First-principles data

## Na2SrTa2O7 (#139)
r2SCAN meta-GGA results
mean Bader charge (Na): 0.90 e
mean Bader charge (Sr): 1.64 e
mean Bader charge (Ta): 3.00 e
mean Bader charge (O): -1.35 e

## Fe3Ni6Zn (#11)
r2SCAN meta-GGA results
mean Bader charge (Fe): 0.37 e
mean Bader charge (Ni): -0.23 e
mean Bader charge (Zn): 0.25 e

## Li4PbMnO6 (#5)
r²SCAN+U results
mean Bader charge (Li): 0.90 e
mean Bader charge (Pb): 2.08 e
mean Bader charge (Mn): 1.98 e
mean Bader charge (O): -1.28 e

## Ca3Cu4 (#63)
r2SCAN meta-GGA results
mean Bader charge (Ca): 1.29 e
mean Bader charge (Cu): -0.97 e

## Mo2N3 (#8)
r2SCAN meta-GGA results
mean Bader charge (Mo): 1.88 e
mean Bader charge (N): -1.25 e

## Sc4Mg5Ag2 (#10)
r2SCAN meta-GGA results
mean Bader charge (Sc): 1.15 e
mean Bader charge (Ag): -2.30 e

## K2Th2S5 (#64)
r²SCAN+rVV10 results
mean Bader charge (K): 0.82 e
mean Bader charge (Th): 2.34 e
mean Bader charge (S): -1.26 e

## LaIr3Al5 (#62)
r2SCAN meta-GGA results
mean Bader charge (La): 1.54 e
mean Bader charge (Ir): -3.66 e
mean Bader charge (Al): 1.89 e

## LaNiCu2 (#160)
r2SCAN meta-GGA results
mean Bader charge (La): 1.40 e
mean Bader charge (Ni): -0.59 e
mean Bader charge (Cu): -0.41 e

## Zr4C2BiP (#187)
r2SCAN meta-GGA results
mean Bader charge (Zr): 1.72 e
mean Bader charge (C): -2.19 e
mean Bader charge (Bi): -0.92 e
mean Bader charge (P): -1.58 e

## Cu3TiO4 (#58)
r²SCAN+U results
mean Bader charge (Cu): 0.80 e
mean Bader charge (Ti): 2.39 e
mean Bader charge (O): -1.20 e

## RbLiAl2Cl8 (R-3)
r²SCAN+rVV10 results
mean Bader charge (Rb): 0.89 e
mean Bader charge (Li): 0.92 e
mean Bader charge (Al): 2.46 e
mean Bader charge (Cl): -0.84 e

## PdPt4Te8 (#166)
r²SCAN+rVV10 results
mean Bader charge (Pd): -0.13 e
mean Bader charge (Pt): -0.41 e
mean Bader charge (Te): 0.22 e

## Na2Mg3Cl8 (#166)
r2SCAN meta-GGA results
mean Bader charge (Na): 0.89 e
mean Bader charge (Mg): 1.74 e
mean Bader charge (Cl): -0.88 e

## BaCaMg2Rh (#123)
r2SCAN meta-GGA results
mean Bader charge (Ba): 0.92 e
mean Bader charge (Ca): 1.14 e
mean Bader charge (Mg): 0.99 e
mean Bader charge (Rh): -4.03 e

## In5GaSn (#74)
r2SCAN meta-GGA results
mean Bader charge (In): 0.06 e
mean Bader charge (Ga): -0.13 e
mean Bader charge (Sn): -0.15 e

## Zr3Ti2Bi3 (P63/mcm)
r2SCAN meta-GGA results
mean Bader charge (Zr): 0.95 e
mean Bader charge (Ti): 0.91 e
mean Bader charge (Bi): -1.55 e

## C14H24AuKN2O6S2 (#2)
r²SCAN+rVV10 results
mean Bader charge (S): 0.23 e

## LaAuBi (#194)
r²SCAN+rVV10 results
mean Bader charge (La): 1.57 e
mean Bader charge (Au): -0.90 e
mean Bader charge (Bi): -0.67 e

## YCu2O4 (I41/a)
r2SCAN meta-GGA results
mean Bader charge (Y): 2.27 e
mean Bader charge (Cu): 1.18 e
mean Bader charge (O): -1.16 e

## Mg2Ag5Au5 (#12)
r2SCAN meta-GGA results
mean Bader charge (Mg): 1.61 e
mean Bader charge (Ag): -0.09 e
mean Bader charge (Au): -0.56 e

## IrSi2 (#225)
r2SCAN meta-GGA results
mean Bader charge (Ir): -2.19 e
mean Bader charge (Si): 1.09 e

## C6H10N2Na2O10S2Zn (#14)
r²SCAN+rVV10 results
mean Bader charge (S): 3.35 e

## Sc8Ag2In (#12)
r2SCAN meta-GGA results
mean Bader charge (Sc): 0.99 e
mean Bader charge (Ag): -2.61 e
mean Bader charge (In): -2.43 e

## InGaAsP (#160)
r²SCAN+rVV10 results
mean Bader charge (In): 0.85 e
mean Bader charge (Ga): 0.88 e
mean Bader charge (As): -0.84 e
mean Bader charge (P): -0.89 e

## tricobalt boride (#63)
r2SCAN meta-GGA results
mean Bader charge (Co): 0.13 e
mean Bader charge (B): -0.39 e

## La3ZnIn3 (#12)
r2SCAN meta-GGA results
mean Bader charge (La): 1.32 e
mean Bader charge (Zn): -0.55 e
mean Bader charge (In): -1.14 e

## silver hexafluorotantalate (#132)
r2SCAN meta-GGA results
mean Bader charge (Ag): 0.88 e
mean Bader charge (Ta): 3.29 e
mean Bader charge (F): -0.69 e

## TaVRh2 (#123)
r2SCAN meta-GGA results
mean Bader charge (Ta): 1.04 e
mean Bader charge (V): 1.12 e
mean Bader charge (Rh): -1.08 e

## Sc2HfCo (Pnma)
r2SCAN meta-GGA results
mean Bader charge (Sc): 1.29 e
mean Bader charge (Hf): 0.03 e
mean Bader charge (Co): -2.62 e

## PdScTeO6 (P42nm)
r2SCAN meta-GGA results
mean Bader charge (Pd): 1.38 e
mean Bader charge (Sc): 2.15 e
mean Bader charge (Te): 3.41 e
mean Bader charge (O): -1.16 e

## CaNi2Al (#59)
r2SCAN meta-GGA results
mean Bader charge (Ca): 1.38 e
mean Bader charge (Ni): -1.42 e
mean Bader charge (Al): 1.46 e